Calculated properties

We ran MS2 on wurtzite copper(I) bromide and found that its cell volume V is 90.54 Å³ and its number of formula units Z is 2. When Sn<sub>2</sub>GeSi<sub>9</sub> (P3m1, #156) is calculated with LDA, the cell volume V (Z = 1) is 259.7 Å³ and the volume per atom is 21.65 Å³. When TiNb2Ga (P42/mmc) is calculated with MACE-MPA-0 (machine-learned potential), the cell volume V is 136.6 Å³ and the number of formula units Z is 2. We ran r2SCAN on Ga<sub>2</sub>B<sub>3</sub>P<sub>5</sub>O<sub>20</sub> (P1, #1) and found that its cell volume V is 361.5 Å³, its number of formula units Z is 1 and its volume per atom is 12.05 Å³.